{"compound": "orthorhombic Ca₂AgSi₃", "space_group": "Fmmm", "method": "r2SCAN meta-GGA", "states at the Fermi level per eV per atom of its element (Ca 3d)": 0.15, "states at the Fermi level per eV per atom of its element (Ag 4d)": 0.012, "states at the Fermi level per eV per atom of its element (Si 3p)": 0.11}
{"compound": "tetragonal Ti₄CoZn", "space_group": "P4/mmm", "method": "r2SCAN meta-GGA", "states at the Fermi level per eV per atom of its element (Ti 3d)": 0.57, "states at the Fermi level per eV per atom of its element (Co 3d)": 0.21, "states at the Fermi level per eV per atom of its element (Zn 3d)": 0.011}
{"compound": "monoclinic Pd₄Ag₃Zn₂", "space_group": "C2/m", "method": "r2SCAN meta-GGA", "states at the Fermi level per eV per atom of its element (Pd 4d)": 0.22, "states at the Fermi level per eV per atom of its element (Ag 4d)": 0.053, "states at the Fermi level per eV per atom of its element (Zn 3d)": 0.006}
{"compound": "Sr2AuGa5", "space_group": "Cmcm", "method": "r2SCAN meta-GGA", "states at the Fermi level per eV per atom of its element (Sr 4d)": 0.38, "states at the Fermi level per eV per atom of its element (Au 5d)": 0.065, "states at the Fermi level per eV per atom of its element (Ga 4s)": 0.052, "states at the Fermi level per eV per atom of its element (Ga 4p)": 0.28}
{"compound": "La8RuRh2", "space_group": "C2/m", "method": "r2SCAN meta-GGA", "states at the Fermi level per eV per atom of its element (La 5d)": 1.01, "states at the Fermi level per eV per atom of its element (La 4f)": 0.094, "states at the Fermi level per eV per atom of its element (Ru 4d)": 0.24, "states at the Fermi level per eV per atom of its element (Rh 4d)": 0.15}
{"compound": "cubic Rh₂FeAl", "space_group": "Fm-3m", "method": "r2SCAN meta-GGA", "states at the Fermi level per eV per atom of its element (Rh 4d)": 0.95, "states at the Fermi level per eV per atom of its element (Fe 3d)": 1.58, "states at the Fermi level per eV per atom of its element (Al 3p)": 0.18}
{"compound": "tetragonal YFeCoB₂", "space_group": "I-4m2", "method": "r2SCAN meta-GGA", "states at the Fermi level per eV per atom of its element (Y 4d)": 0.19, "states at the Fermi level per eV per atom of its element (Fe 3d)": 0.44, "states at the Fermi level per eV per atom of its element (Co 3d)": 0.27, "states at the Fermi level per eV per atom of its element (B 2p)": 0.083}
{"compound": "tetragonal VAlAsO", "space_group": "P4/nmm", "method": "r2SCAN meta-GGA", "states at the Fermi level per eV per atom of its element (V 3d)": 1.09, "states at the Fermi level per eV per atom of its element (Al 3p)": 0.020, "states at the Fermi level per eV per atom of its element (As 4s)": 0.013, "states at the Fermi level per eV per atom of its element (As 4p)": 0.27, "states at the Fermi level per eV per atom of its element (O 2p)": 0.040}
{"compound": "hexagonal Ti₄GeC₂Sb", "space_group": "P-6m2", "method": "r2SCAN meta-GGA", "states at the Fermi level per eV per atom of its element (Ti 3d)": 0.77, "states at the Fermi level per eV per atom of its element (Ge 4s)": 0.019, "states at the Fermi level per eV per atom of its element (Ge 4p)": 0.25, "states at the Fermi level per eV per atom of its element (C 2p)": 0.057, "states at the Fermi level per eV per atom of its element (Sb 5s)": 0.028, "states at the Fermi level per eV per atom of its element (Sb 5p)": 0.37}
{"compound": "tetragonal copper indium diselenide", "space_group": "P-4m2", "method": "r2SCAN+rVV10", "states at the Fermi level per eV per atom of its element (Cu 3d)": 0.005, "states at the Fermi level per eV per atom of its element (In 5s)": 0.00, "states at the Fermi level per eV per atom of its element (In 5p)": 0.00, "states at the Fermi level per eV per atom of its element (Se 4p)": 0.003}
{"compound": "orthorhombic MgIrB₄", "space_group": "Pbam", "method": "r2SCAN meta-GGA", "states at the Fermi level per eV per atom of its element (Ir 5d)": 0.26, "states at the Fermi level per eV per atom of its element (B 2p)": 0.097}
{"compound": "monoclinic Y₄GeBiTe₂", "space_group": "P2/m", "method": "r2SCAN+rVV10", "states at the Fermi level per eV per atom of its element (Y 4d)": 0.43, "states at the Fermi level per eV per atom of its element (Ge 4s)": 0.002, "states at the Fermi level per eV per atom of its element (Ge 4p)": 0.072, "states at the Fermi level per eV per atom of its element (Bi 6s)": 0.002, "states at the Fermi level per eV per atom of its element (Bi 6p)": 0.074, "states at the Fermi level per eV per atom of its element (Te 5s)": 0.003}